With r2SCAN+rVV10 with HSE06 band edges, we obtain for yttrium nitride (100) (Fm-3m) contacted by aluminum(111) (Fm-3m) (remark: this method failed a lab check: a barrier's change between two metals on one substrate) an electron barrier of -0.25 eV and a hole barrier of 1.32 eV.
Calculations on P63/mmc Ti2AlN(0001) on Ia-3 Gd2O3(110) with r2SCAN+rVV10 with HSE06 band edges (remark: this method failed a lab check: a barrier's change between two metals on one substrate; 4f levels left out) yield an electron barrier of 1.06 eV and a hole barrier of 4.33 eV.